Simulation summary

Formula & Space group & Case & Method & Remark & Result & expt. \\
\hline
In2Ga2SSe3 & Pm & - & HSE06+D3(BJ) & - & min. optical phonon freq. at Γ (imag. as negative) 49.77 cm⁻¹ & - \\
tetragonal Bi$_2$O$_2$Se & I4/mmm, #139 & +3% [001]/[110] shear strain & PBE0 & - & min. optical phonon freq. at Γ (imag. as negative) 25.46 cm⁻¹ & - \\
MgZnGeS4 & I-4 & +2.4% uniaxial strain along [110], other dimensions held & DFT-r2SCAN & - & min. optical phonon freq. at Γ (imag. as negative) 108.4 cm⁻¹; average high-frequency dielectric constant 4.965; long-wavelength refractive index n$_∞$ averaged over polarisation directions 2.228 & - \\
tetragonal ZnMnP & P4/nmm, #129 & - & DFT-PBEsol & doubtful: it relaxed to a cell whose proportions differ from the given one's by over 8% & min. optical phonon freq. at Γ (imag. as negative) 106.8 cm⁻¹ & - \\
InGa4AlSb6 & P3m1 & - & PET-OMAD-S (machine-learned potential) & - & min. optical phonon freq. at Γ (imag. as negative) 25.87 cm⁻¹ & - \\
CdCN2 & R-3m & - & DFT-r2SCAN & - & min. optical phonon freq. at Γ (imag. as negative) 194.4 cm⁻¹; average high-frequency dielectric constant 4.143; long-wavelength refractive index n$_∞$ averaged over polarisation directions 2.035; signed birefringence (n$_ε$ − n$_ω$) 0.648 & - \\
CsScS2O8 & P-3m1 & - & DFT-r2SCAN & - & min. optical phonon freq. at Γ (imag. as negative) -80.85 cm⁻¹; average high-frequency dielectric constant 2.485; long-wavelength refractive index n$_∞$ averaged over polarisation directions 1.576; signed birefringence (n$_ε$ − n$_ω$) -0.038 & CsScS2O8 (trigonal, anhydrous alum type, P321): refractive index 1.563 (single crystal, at 589 nm, along c) \\
tetragonal SrHg$_2$Ge$_2$ & I4/mmm, #139 & in the SrHg$_2$In$_2$ lattice & DFT-HSE06 & - & min. optical phonon freq. at Γ (imag. as negative) -74.33 cm⁻¹ & - \\
half-Heusler TaIrGe & - & -2% (110) biaxial strain & DFT-r2SCAN & - & min. optical phonon freq. at Γ (imag. as negative) 179.0 cm⁻¹; average high-frequency dielectric constant 16.44; long-wavelength refractive index n$_∞$ averaged over polarisation directions 4.054 & - \\
cubic Ir$_3$In & Pm$\bar{3}$m, #221 & - & SG4 & - & min. optical phonon freq. at Γ (imag. as negative) 101.6 cm⁻¹ & - \\
monoclinic K$_2$ThAu$_2$Te$_4$ & C2/m, #12 & - & PET-MAD-S 1.6 (machine-learned potential) & - & min. optical phonon freq. at Γ (imag. as negative) 21.63 cm⁻¹ & - \\
orthorhombic CaLaPd$_6$Au$_4$ & Immm, #71 & - & DFT-r2SCAN & - & min. optical phonon freq. at Γ (imag. as negative) -26.80 cm⁻¹ & - \\
trigonal B$_2$Al$_4$AsSb$_5$ & P3m1, #156 & +4.5% [0001]/[1$\bar{1}$00] shear strain & PET-OMAD-S (machine-learned potential) & - & min. optical phonon freq. at Γ (imag. as negative) 32.26 cm⁻¹ & - \\
orthorhombic BaPtAlSn$_2$ & Imm2, #44 & in the BaPtInSn$_2$ lattice & DFT-PBEsol & - & min. optical phonon freq. at Γ (imag. as negative) 49.44 cm⁻¹ & - \\
4H-Ge & - & +1.2% (11$\bar{2}$0) biaxial strain & DFT-r2SCAN & - & min. optical phonon freq. at Γ (imag. as negative) 52.14 cm⁻¹ & - \\
tetragonal Zn$_5$Cu$_4$ & I4/mmm, #139 & under an applied pressure of 8 GPa & SevenNet-l3i5 (machine-learned potential) & doubtful: it relaxed to a cell whose proportions differ from the given one's by over 8% & min. optical phonon freq. at Γ (imag. as negative) 120.7 cm⁻¹ & - \\
rhombohedral AgZn$_2$Ga & R3m, #160 & - & DFT-PBEsol & - & min. optical phonon freq. at Γ (imag. as negative) 56.12 cm⁻¹ & - \\
cubic K$_2$PdH$_6$ & Fm$\bar{3}$m, #225 & - & PET-OMAD-S (machine-learned potential) & - & min. optical phonon freq. at Γ (imag. as negative) 113.8 cm⁻¹ & - \\
tetragonal HfZr$_2$Rh & P4/mmm, #123 & - & DFT-r2SCAN & - & min. optical phonon freq. at Γ (imag. as negative) 105.3 cm⁻¹ & - \\
tetragonal LiPtH & P4/mmm, #123 & - & PET-OMat-S (machine-learned potential) & - & min. optical phonon freq. at Γ (imag. as negative) -275.9 cm⁻¹ & - \\
hexagonal Ba$_2$SrCl$_6$ & P$\bar{6}$2m, #189 & - & DFT (LDA) & - & min. optical phonon freq. at Γ (imag. as negative) 66.33 cm⁻¹ & - \\
Lu2IrNi3 & R-3m & - & DFT-r2SCAN & - & min. optical phonon freq. at Γ (imag. as negative) 88.77 cm⁻¹ & - \\
cubic Cd$_3$Te$_2$Cl$_2$ & I2$_1$3, #199 & in the Hg$_3$Te$_2$Cl$_2$ lattice & DFT-r2SCAN & - & min. optical phonon freq. at Γ (imag. as negative) 24.00 cm⁻¹; average high-frequency dielectric constant 5.537; long-wavelength refractive index n$_∞$ averaged over polarisation directions 2.353; signed birefringence (n$_ε$ − n$_ω$) 0.000 & - \\
orthorhombic Ca$_3$GeO & Imma, #74 & +1.5% (001) biaxial strain & MACE-MPA-0+D3(BJ) (machine-learned potential) & - & min. optical phonon freq. at Γ (imag. as negative) -44.71 cm⁻¹ & - \\